DFT results

formula; space group; system; method; remark; result; experiment
VWTiRu; F-43m, cubic; -; PBEsol; -; "min. optical phonon freq. at Γ (imag. as negative) 197.8 1/cm; αV/3 (300 K) 6.666 ×10⁻⁶ K⁻¹; Grüneisen constant γ at 300 K 1.803; Cp at 300 K 94.08 J/(mol K); S_298.15 112.60 J/(mol K)"; -
In4Sn4Bi; I4/mmm, tetragonal; -; r2SCAN; -; "energy above hull (E_hull) 147 meV per atom; energy of cohesion 2.64 eV atom⁻¹; DOS at EF 0.46 per eV per atom; γ_bare 9.72 mJ/(mol K²); crystallographic density Dx 7.65 g/cm³; energy of formation including the spin-orbit interaction 0.133 eV atom⁻¹"; -
Ti3VC2P2; P3m1, trigonal; -; r2SCAN; -; "energy above hull (E_hull) 11 meV per atom; energy of cohesion 6.14 eV atom⁻¹; DOS at EF 0.44 per eV per atom; γ_bare 8.32 mJ/(mol K²); crystallographic density Dx 4.79 g/cm³"; -
Ni3Sn4 alloyed with In at 6 of 12 Sn positions; -; -; r2SCAN; -; "volume change relative to the constituent elements -10.76 %; enthalpy of formation from the elements -0.2174 eV/atom; reaction energy for formation from competing phases 0.0224 eV/atom"; -
Mg3Pd2In4; C2/m, monoclinic; -; r2SCAN; -; "energy above hull (E_hull) 61 meV per atom; energy of cohesion 2.90 eV atom⁻¹; DOS at EF 0.33 per eV per atom; γ_bare 7.02 mJ/(mol K²); crystallographic density Dx 6.49 g/cm³"; -
Zr2Co2Al; Cmmm, orthorhombic; -; r2SCAN; -; "energy above hull (E_hull) 124 meV per atom; energy of cohesion 5.21 eV atom⁻¹; DOS at EF 0.49 per eV per atom; γ_bare 5.75 mJ/(mol K²); crystallographic density Dx 6.55 g/cm³"; -
hcp Sc; P63/mmc, hexagonal; -; r2SCAN; -; "Cv(50 K) 5.7 J/(mol K); Cv(100 K) 15.7 J/(mol K); Cv(200 K) 22.0 J/(mol K); Cv(298 K) 23.6 J/(mol K); Cv(600 K) 24.6 J/(mol K); Cv(1000 K) 24.8 J/(mol K)"; heat capacity = 6.09 cal/(mol K) (close-packed hexagonal)
TiCo2Si; Fm-3m, cubic; (110) facet, 6.0-Å-thick slab; PBEsol+DMFT; -; electronic specific heat coefficient Cel/T 10.724 mJ/(mol K²); -
Zr3TiCo8; R3m, rhombohedral; -; r2SCAN; -; "energy above hull (E_hull) 49 meV per atom; energy of cohesion 5.18 eV atom⁻¹; DOS at EF 0.61 per eV per atom; γ_bare 17.2 mJ/(mol K²); crystallographic density Dx 8.06 g/cm³"; -
Mn3ReAl2; Amm2, orthorhombic; -; PBEsol+DMFT; -; electronic specific heat coefficient Cel/T 16.740 mJ/(mol K²); -
Nb2MoNi; P4/mmm; -; PBEsol+DMFT; -; electronic specific heat coefficient Cel/T 11.416 mJ/(mol K²); -
Sn3Se4; R-3m, rhombohedral; -; r²SCAN+rVV10; -; "energy above hull (E_hull) 39 meV per atom; energy of cohesion 3.45 eV atom⁻¹; DOS at EF 0.35 per eV per atom; γ_bare 5.81 mJ/(mol K²); crystallographic density Dx 6.03 g/cm³; energy of formation including the spin-orbit interaction -0.417 eV atom⁻¹"; -
CuRuO4; I41/a, tetragonal; -; r²SCAN+rVV10; -; "energy above hull (E_hull) 163 meV per atom; energy of cohesion 4.47 eV atom⁻¹; DOS at EF 0.33 per eV per atom; γ_bare 4.68 mJ/(mol K²); crystallographic density Dx 5.65 g/cm³"; -
CaMnZr2N4; Cmcm, orthorhombic; -; r2SCAN; -; "energy above hull (E_hull) 72 meV per atom; energy of cohesion 5.94 eV atom⁻¹; DOS at EF 0.12 per eV per atom; γ_bare 2.32 mJ/(mol K²); crystallographic density Dx 5.39 g/cm³"; -
CoPtCu2; C2/m; -; PBEsol+DMFT; -; electronic specific heat coefficient Cel/T 74.56 mJ/(mol K²); -
K2RhF6; P-3m1; -; r2SCAN; -; "Cv(50 K) 59.4 J/(mol K); Cv(100 K) 116.1 J/(mol K); Cv(200 K) 171.9 J/(mol K); Cv(298 K) 194.4 J/(mol K); Cv(600 K) 216.0 J/(mol K); Cv(1000 K) 221.4 J/(mol K)"; -
YNiGa3Ge; I4mm, tetragonal; -; r2SCAN; -; "energy above hull (E_hull) 24 meV per atom; energy of cohesion 4.06 eV atom⁻¹; DOS at EF 0.36 per eV per atom; γ_bare 5.04 mJ/(mol K²); crystallographic density Dx 6.86 g/cm³"; -
RbI3; Pnma, orthorhombic; -; r²SCAN+rVV10; -; "Cv(50 K) 72.8 J/(mol K); Cv(100 K) 90.8 J/(mol K); Cv(200 K) 97.2 J/(mol K); Cv(298 K) 98.8 J/(mol K); Cv(600 K) 99.6 J/(mol K); Cv(1000 K) 99.6 J/(mol K)"; -
AgAlSi3O8; P-1; -; r2SCAN; -; "Cv(50 K) 43 J/(mol K); Cv(100 K) 88 J/(mol K); Cv(200 K) 159 J/(mol K); Cv(298 K) 207 J/(mol K); Cv(600 K) 277 J/(mol K); Cv(1000 K) 306 J/(mol K)"; -
YAu4Si2; Cmmm, orthorhombic; -; r2SCAN; -; "energy above hull (E_hull) 0.0 meV per atom; energy of cohesion 4.35 eV atom⁻¹; DOS at EF 0.28 per eV per atom; γ_bare 4.55 mJ/(mol K²); crystallographic density Dx 12.14 g/cm³; energy of formation including the spin-orbit interaction -0.492 eV atom⁻¹"; -
Sc4CoNi2Zn; R-3m, rhombohedral; -; r2SCAN; -; "energy above hull (E_hull) 25 meV per atom; energy of cohesion 4.35 eV atom⁻¹; DOS at EF 0.55 per eV per atom; γ_bare 10.40 mJ/(mol K²); crystallographic density Dx 5.35 g/cm³"; -
spinel Yb2MnSe4; -; -; r²SCAN+rVV10; -; "energy above hull (E_hull) 76 meV per atom; energy of cohesion 4.26 eV atom⁻¹; DOS at EF 0.58 per eV per atom; γ_bare 9.66 mJ/(mol K²); crystallographic density Dx 6.44 g/cm³; energy of formation including the spin-orbit interaction -1.605 eV atom⁻¹"; -
La2Cu6P3; P-62m, hexagonal; -; r2SCAN; -; "energy above hull (E_hull) 60 meV per atom; energy of cohesion 4.42 eV atom⁻¹; DOS at EF 0.45 per eV per atom; γ_bare 11.6 mJ/(mol K²); crystallographic density Dx 6.91 g/cm³"; -
Sr6AuZn2; C2/m, monoclinic; -; r2SCAN; -; "energy above hull (E_hull) 56 meV per atom; energy of cohesion 2.14 eV atom⁻¹; DOS at EF 0.78 per eV per atom; γ_bare 16.47 mJ/(mol K²); crystallographic density Dx 4.17 g/cm³"; -
La15Ni8O32; Cm, monoclinic; -; r²SCAN+U; -; "energy above hull (E_hull) 24 meV per atom; DOS at EF 0.08 per eV per atom; γ_bare 10.4 mJ/(mol K²); crystallographic density Dx 6.84 g/cm³"; -
Sc3In2; R-3m; -; r2SCAN; -; "energy above hull (E_hull) 48 meV per atom; energy of cohesion 3.84 eV atom⁻¹; DOS at EF 0.86 per eV per atom; γ_bare 10.15 mJ/(mol K²); crystallographic density Dx 5.28 g/cm³"; -
Mg2ZnAl; Cm, monoclinic; -; r2SCAN; -; "energy above hull (E_hull) 81 meV per atom; energy of cohesion 2.11 eV atom⁻¹; DOS at EF 0.37 per eV per atom; γ_bare 3.44 mJ/(mol K²); crystallographic density Dx 3.16 g/cm³"; -
In3AlP4; I-42m, tetragonal; -; first-order quasi-harmonic phonons in HSE06 (with r²SCAN's k-mesh correction); -; "αL (directional avg., 300 K, HSE06) 4.3 ×10⁻⁶ K⁻¹; linear expansion coefficient α averaged over 300–1000 K with the HSE06 hybrid functional 5.1 ×10⁻⁶ K⁻¹; thermodynamic Grüneisen parameter at 300 K calculated with the HSE06 hybrid functional 0.64; HSE06 thermal pressure coefficient at 300 K 0.96 MPa/K; B_Reuss at 300 K from HSE06 72.9 GPa; constant-pressure heat capacity Cp at 300 K (HSE06) 176.8 J/(mol K)"; -
Ti4C2O; C2/m, monoclinic; (001) facet, 4.6-Å-thick slab; PBEsol+DMFT; -; electronic specific heat coefficient Cel/T 10.997 mJ/(mol K²); -
MoZn2Al; P4/mmm, tetragonal; +4.5% shear, axes [100] and [001]; PBEsol+DMFT; -; electronic specific heat coefficient Cel/T 7.832 mJ/(mol K²); -
a-Se-As (13 at.% As, balance Se); -; -; r²SCAN+rVV10; a learned potential made the glass; "phonon entropy Sph (T = 300 K) 5.32 k_B per atom; ZPVE 24.6 meV per atom"; -
Ru2Co5; R-3m, rhombohedral; (0001) facet, 14.2-Å-thick slab; PBEsol+DMFT; -; electronic specific heat coefficient Cel/T 83.93 mJ/(mol K²); -